First-principles data

K3SbS4 (space group I-43m) was studied in PBE+D4, where its conventional cell volume equals 459.0 Å³ and its number of atoms in the cell equals 16.